Computed values

| Formula | Space group | System | Functional | Remark | Result |
|---|---|---|---|---|---|
| tetragonal Rh5Co | No. 123 | at p = 1.5 GPa | r2SCAN | doubtful | average DOS within approximately ±0.4 eV of the Fermi level 1.248 states/eV per atom; largest normal-mode wavenumber at the simulation cell's Brillouin-zone center 246.1 1/cm |
| cubic Ti4Co7Ge6 | No. 229 | - | r2SCAN | - | average DOS within approximately ±0.4 eV of the Fermi level 0.738 states/eV per atom |
| monoclinic TiRu2IrCo4 | No. 12 | - | vdW-DF-C09 | - | average DOS within approximately ±0.4 eV of the Fermi level 1.303 states/eV per atom |
| orthorhombic Ni7AgIn4 | No. 44 | at p = 2.5 GPa | PBEsol | - | average DOS within approximately ±0.4 eV of the Fermi level 0.688 states/eV per atom |